Calculated properties

When InAl2P2As [P3m1] is calculated with PET-OMat-S (machine-learned potential), the volume of the conventional unit cell is 140.8 Å³, the number of atoms in the cell is 6 and the volume per atom is 23.46 Å³. We ran r²SCAN on AgCuO [P4322] and found that its volume of the conventional unit cell (Z = 4) is 184.7 Å³. We ran r²SCAN on orthorhombic Ag2SO4 and found that its volume of the conventional unit cell is 766.1 Å³ and its number of formula units Z is 8. When fluorite-type NiSi2 is calculated with DFT-LDA, the volume of the conventional unit cell (12 atoms) is 153.7 Å³. When Ga3P2As [Imm2] is calculated with GFN1-xTB (tight binding), the volume of the conventional unit cell (Z = 2) is 275.0 Å³. We ran r²SCAN+U on BaSrCo2O4 [I-4] and found that its volume of the conventional unit cell is 239.0 Å³ and its number of atoms in the cell is 16. We ran PET-OMAD-S (machine-learned potential) on Nb2Rh2AlSb [I-42d] and found that its volume of the conventional unit cell (Z = 4) is 440.8 Å³ and its volume per atom is 18.37 Å³. We ran HSE on 1T-SnSe2 [P-3m1] and found that its volume of the conventional unit cell is 89.70 Å³ and its number of formula units Z is 1. We ran vdW-DF-cx on SrZnO2 [P3_121] and found that its volume of the conventional unit cell (Z = 3) is 181.7 Å³. We ran r²SCAN on TlPbTeBr [R3m] and found that its volume of the conventional unit cell (hexagonal axes, 12 atoms) is 438.1 Å³. When monoclinic CeNbO4 is calculated with r²SCAN, the volume of the conventional unit cell is 326.9 Å³ and the number of atoms in the cell is 24. We ran GGA-PBEsol on CaMgAgAuZn [C222_1] and found that its volume of the conventional unit cell (Z = 4) is 413.9 Å³. When Pb2SSe [P3m1] is calculated with GGA-PBEsol, the volume of the conventional unit cell is 132.8 Å³ and the number of atoms in the cell is 4. When NbSi2C3 [I-4m2] is calculated with SevenNet-l3i5 (machine-learned potential), the volume of the conventional unit cell is 139.0 Å³ and the number of atoms in the cell is 12. We ran r²SCAN+D3(BJ) on SeOCl2 [P2_1/m] (remark: doubtful: two programs disagree under rev-vdW-DF2) and found that its volume of the conventional unit cell is 195.9 Å³ and its number of formula units Z is 2. When CrNi3 [Pmmm] is calculated with GGA-PBEsol, the volume of the conventional unit cell is 41.86 Å³ and the number of atoms in the cell is 4. We ran PET-OMAD-S (machine-learned potential) on PbZn3Se3Te [Pmm2] and found that its volume of the conventional unit cell (Z = 1) is 218.0 Å³ and its volume per atom is 27.25 Å³. When EuPd2Al [Pnma] is calculated with r²SCAN, the volume of the conventional unit cell is 311.2 Å³, the number of atoms in the cell is 16 and the volume per atom is 19.45 Å³. We ran r²SCAN on orthorhombic Co2Si and found that its volume of the conventional unit cell is 125.3 Å³ and its number of formula units Z is 4. When Mg2AgGaTe3Se [P1] is calculated with GGA-PBEsol, the volume of the conventional unit cell is 239.2 Å³ and the number of formula units Z is 1. We ran HSE on ZnHg3S4 [Amm2] and found that its volume of the conventional unit cell is 409.3 Å³ and its number of formula units Z is 2. We ran r²SCAN+rVV10 on Ge2SbTe3 [P2_1/m] and found that its volume of the conventional unit cell is 364.2 Å³ and its number of formula units Z is 2. When HfTi3Si3Ge [Pm] is calculated with PET-OMAD-S (machine-learned potential), the volume of the conventional unit cell is 122.9 Å³ and the number of formula units Z is 1. We ran r²SCAN+rVV10 on C4H6O3 [P2_1/c] and found that its volume of the conventional unit cell (52 atoms) is 430.0 Å³ and its volume per atom is 8.270 Å³. We ran PET-OMat-S (machine-learned potential) on Nb5Se2S2 [C2/m] and found that its volume of the conventional unit cell (18 atoms) is 329.5 Å³ and its volume per atom is 18.31 Å³. We ran r²SCAN+D3(BJ) on WReS3Se [Cm] and found that its volume of the conventional unit cell (Z = 2) is 222.0 Å³. We ran GGA-PBEsol on LaPtZn2 [R3m] and found that its volume of the conventional unit cell (hexagonal axes, Z = 3) is 246.6 Å³. We ran r²SCAN on LiMnMoF6 [P-31c] and found that its volume of the conventional unit cell (Z = 2) is 215.3 Å³. When AlCu [R-3m] is calculated with PW91, the volume of the conventional unit cell (hexagonal axes) is 82.01 Å³ and the number of atoms in the cell is 6. We ran r²SCAN on MgP2O6 [C2/c] and found that its volume of the conventional unit cell (72 atoms) is 846.7 Å³. When Ta3VSe10 [Amm2] is calculated with PBE+U, the volume of the conventional unit cell (Z = 2) is 931.1 Å³. When Pb2Te2O7 [Cm] is calculated with r²SCAN, the volume of the conventional unit cell (Z = 2) is 377.7 Å³.